{"formula": "Sr3Au2Si4", "sg": "C2/m", "xc": "DFT-r2SCAN", "E_hull [meV atom⁻¹]": 27, "crystal binding energy relative to isolated atoms [eV per atom]": 4.11, "electronic density of states at the Fermi level N(EF) [per eV per atom]": 0.39, "bare Sommerfeld coefficient [mJ/(mol K²)]": 8.28, "mass density [g/cc]": 5.91, "formation energy with SOC [eV per atom]": -0.694}
{"formula": "Ba3FeWN5", "sg": "Pnma", "xc": "PET-OMat, harmonic, on a structure that the potential relaxed and DFT didn't", "upper-to-lower edge frequency ratio of the lowest phonon band gap (machine-learning potential, 1 if no gap)": 1.58, "EZP (ML potential) [meV atom⁻¹]": 53.6, "vibrational contribution to the entropy at T = 298 K (ML potential) [J/(mol K)]": 275}
{"formula": "Ti3S4", "sg": "P63/m", "measured": "Ti3S4 (phase not stated): density 3.75 g/cm³", "xc": "DFT-r2SCAN", "E_hull [meV atom⁻¹]": 0.0, "crystal binding energy relative to isolated atoms [eV per atom]": 5.36, "electronic density of states at the Fermi level N(EF) [per eV per atom]": 0.27, "bare Sommerfeld coefficient [mJ/(mol K²)]": 4.41, "mass density [g/cc]": 3.40}
{"formula": "amorphous Si55Ge34Ca11 oxide", "xc": "r²SCAN+rVV10", "remark": "a learned potential made the glass", "phonon entropy Sph (T = 300 K) [k_B per atom]": 1.98, "zero-point energy [meV atom⁻¹]": 91.9}
{"formula": "luzonite Ga3AlAs4", "xc": "DFT-r2SCAN", "constant-volume heat capacity (Cv, 50 K) [J/(mol K)]": 49.6, "constant-volume heat capacity (Cv, 100 K) [J/(mol K)]": 110.4, "constant-volume heat capacity (Cv, 200 K) [J/(mol K)]": 165.6, "constant-volume heat capacity (Cv, 298 K) [J/(mol K)]": 183.2, "constant-volume heat capacity (Cv, 600 K) [J/(mol K)]": 195.2, "constant-volume heat capacity (Cv, 1000 K) [J/(mol K)]": 197.6}
{"formula": "ScCoSn2", "sg": "Cmcm", "xc": "DFT-r2SCAN", "E_hull [meV atom⁻¹]": 65, "crystal binding energy relative to isolated atoms [eV per atom]": 4.11, "electronic density of states at the Fermi level N(EF) [per eV per atom]": 0.39, "bare Sommerfeld coefficient [mJ/(mol K²)]": 3.72, "mass density [g/cc]": 7.46, "formation energy with SOC [eV per atom]": -0.294}
{"formula": "LaCu2Al2", "sg": "I4/mmm", "xc": "DFT-r2SCAN", "E_hull [meV atom⁻¹]": 19, "crystal binding energy relative to isolated atoms [eV per atom]": 4.20, "electronic density of states at the Fermi level N(EF) [per eV per atom]": 0.56, "bare Sommerfeld coefficient [mJ/(mol K²)]": 6.65, "mass density [g/cc]": 5.70}
{"formula": "silicon boron phosphorus oxide glass (Si0.37B0.34P0.29O1.975)", "xc": "r²SCAN+rVV10", "remark": "a learned potential made the glass", "phonon entropy Sph (T = 300 K) [k_B per atom]": 1.65, "zero-point energy [meV atom⁻¹]": 113}